1. InLuPd (space group P-62m): Eliashberg theory (on r2SCAN's linear response, with PBEsol's spin-orbit correction) Sommerfeld coefficient γ in r2SCAN, with any correction for spin-orbit coupling 7.86 mJ/(mol K²), superconducting temperature by anisotropic Eliashberg theory in r2SCAN, with any correction for spin-orbit coupling 1.2 K, electron-phonon coupling λ 0.55, superconducting temperature by isotropic Eliashberg theory 1.1 K, spread of the superconducting gap over the Fermi surface in r2SCAN, with any correction for spin-orbit coupling 32 %, London penetration depth without defects 62 nm
2. NbO4Tc (space group I41md): r2SCAN shifted to the HSE06 gap theoretical onset above band gap 0.16 eV, onset of direct absorption at 10 per μm 2.23 eV, direct absorption at 589 nm 3.7 per μm, efficiency of an ideal solar cell 0.5 μm thick by direct absorption 19.4 %
3. AgAl4Ca2Pt3 (space group P-4m2): r2SCAN states at the Fermi level 0.52 per eV per atom
4. Bi3La3SbY (space group Amm2): BLYP (remark: doubtful: it includes the strain energy of another functional's geometry) energy of mixing from La3YSb4 and La3YBi4 in the Cmmm structure 2.658 meV/atom
5. AlInMgS4 (space group I-4): r2SCAN (remark: signs depend on the cell's orientation) second-harmonic coefficient (d14) 8.67 pm/V, second-harmonic coefficient (d31) 2.64 pm/V
6. Ge4SiTe5 (space group R3m): HSE06 theoretical band gap 0.58 eV
7. G-phase Fe16Si7Ta6: r2SCAN density 10.05 g/cm³, energy above competing phases 72 meV/atom, cohesive energy 5.63 eV/atom
8. AgAsGe2O6 (space group C2/c): r2SCAN field gradient Vzz (As) -21.7 ×10²¹ V/m², field gradient's asymmetry (As) 0.22, quadrupole coupling size (As) 163 MHz, highest NQR line (As) 82.3 MHz
9. SnTe3 (space group P-3m1): r2SCAN+rVV10 theoretical band gap 0.00 eV
10. ClGa4La3 (space group I4/mcm): r2SCAN nearest neighbours (Ga–Ga) 2.60 Å, nearest neighbours (La–Cl) 2.85 Å
11. Y3Pd13B2 (space group P6/mmm): r2SCAN reflectance (450 nm) 55 %, reflectance (550 nm) 56 %, reflectance (633 nm) 60 %, reflectance (650 nm) 61 %
12. TaN(11-20) [P-6m2] deposited on Ta5Ge3(101) [I4/mcm]: r2SCAN+rVV10 work of separation 4.53 J/m², shortest distance across 1.98 Å, contact potential 0.80 eV
13. C6Hf2NbTa3 (space group P-3m1): PBEsol+DMFT largest lasting moment of a d shell in the paramagnet 0.000 μB, largest instantaneous moment of a d shell 1.662 μB, mass enhancement of the quasiparticles 1.013
14. Na2CeSbS4 (space group P2/m): r2SCAN shifted to the HSE06 gap refractive index at long wavelengths 2.43, electronic permittivity 5.89, refractive index at 589 nm 2.60, birefringence at long wavelengths 0.215, birefringence at 589 nm 0.308, onset of direct absorption at 1 per μm 2.24 eV
15. CN8V8 (space group P-6m2), nonmagnetic calculation: r2SCAN formation energy -0.83 eV/atom
16. BaCuIn6 (space group P4/mmm): r2SCAN elastic constant (C11) 71.5 GPa, elastic constant (C12) 32.7 GPa, elastic constant (C13) 34.0 GPa, elastic constant (C33) 94.0 GPa, elastic constant (C44) 28.0 GPa, elastic constant (C66) 25.7 GPa